DFT results

Formula; Space group; Method; TDDFT reflectance at 58.4 nm [%]; TDDFT reflectance at 30.4 nm [%]; TD-DFT optical penetration depth δ_p at λ = 58.4 nm [nm]; TD-DFT optical penetration depth δ_p at λ = 30.4 nm [nm]
S4V3; C2/m, no. 12; DFT (LDA); 26.8; 0.12; 10.0; 45.0